Calculated properties

[rVV10] PtTiNb2S8 (P3m1): cell volume V = 238.6 Å³, number of formula units Z = 1
[DFT-PBE] InAg₂Gd (Fm-3m, No. 225): volume of the conventional unit cell = 352.5 Å³, number of atoms in the cell = 16